Computed values

[r²SCAN] Cr3TiS6 in P-31c: volume per atom = 18 A^3/atom